Simulation summary

monoclinic Cl1 La1 O2 Pb1 (P2₁/m, No. 11)
functional: SevenNet-0+D3(BJ) (machine-learned potential)
E_f: -2.45 eV/atom

Y2Cu2In (Cmmm)
functional: r2SCAN
G: 27.4 GPa
Young's modulus E: 73.3 GPa
Poisson's ratio ν: 0.34
theoretical density: 6.52 g/cm³
inverse volume compressibility: 73.6 GPa
universal elastic anisotropy index: 2.1

tetragonal Ag2 As2 Ba1 (I4/mmm, No. 139), (001)-oriented surface, a half layer of Ba termination above As
functional: r2SCAN
work function φ: 2.29 eV

hexagonal WS₂(0001) on orthorhombic GdScO₃(110)
functional: r2SCAN+rVV10
work of separation: 0.38 J/m2
shortest interatomic distance across the interface: 3.04 Å
interface dipole potential: 0.27 eV

monoclinic Ho1 K3 Pr2 S6 (C2/m, No. 12)
functional: r2SCAN+rVV10
K 3p orbital occupancy per atom: 6.0
normalized first moment of the occupied K 3p projected density of states about the VBM: -12.61 eV
Pr 5d orbital occupancy per atom: 1.8
Ho 5d orbital occupancy per atom: 1.8
S 3p orbital occupancy per atom: 4.9
normalized first moment of the occupied S 3p projected density of states about the VBM: -1.29 eV

LaSeS (P21/c)
functional: r2SCAN
atomic volume: 24.6 Å³ per atom

monoclinic Ni(HSeO₃)₂·4H₂O (C2/c, No. 15)
functional: r2SCAN+U+rVV10
atomic volume: 10.1 Å³ per atom

cubic Cd1 O12 Tl4 U3 (Im3̄m, No. 229)
functional: r2SCAN shifted to the HSE06 gap
direct optical absorption onset E_onset at 10 μm⁻¹: 3.61 eV
direct absorption coefficient at 589 nm: 0.00 per μm
photovoltaic efficiency limit of a 0.5 μm film from direct optical transitions: 1.9 %

rhombohedral Fe4 Ga1 Ge3 (R3, No. 146)
functional: r2SCAN
Ge quadrupolar coupling magnitude: 37.3 MHz
position of the highest-frequency peak in the germanium NQR spectrum: 6.21 MHz

monoclinic Ag2 Au1 Zn1 (C2/m, No. 12)
functional: HSE06
density of states within about 0.4 eV of the Fermi energy: 0.248 states/eV per atom

Zn4Te3Se (P-43m), holes
functional: PBEsol on HSE06 bands + spin-orbit coupling
phonon cutoff energy: 27 meV

cubic Mo2 O3 (Ia3̄, No. 206)
functional: r2SCAN+U
theoretical density: 6.41 g/cm³

trigonal Bi1 La1 O6 Sn1 (P3̄1c, No. 163)
functional: r2SCAN
O 2p orbital occupancy per atom: 4.9
normalized first moment of the occupied O 2p projected density of states about the VBM: -1.54 eV

monoclinic Ag2 Au6 Mn1 (C2/m, No. 12)
functional: r2SCAN
C46: 1.0 GPa

Fddd SrN6(001) on Fm-3m MgO(100)
functional: r2SCAN+rVV10 with HSE06 band edges
ΔE_v (SrN₆ relative to MgO): -0.49 eV
ΔE_c (SrN₆ relative to MgO): -2.27 eV

rhombohedral Pr1 Rb1 Se2 (R3̄m, No. 166), absolute temperature 300 K
functional: r2SCAN+rVV10
phonon thermal conductivity along the a axis: 3.7 W/(m K)
lattice thermal conductivity along [010]: 3.7 W/(m K)
lattice part of the thermal conductivity along c: 2.0 W/(m K)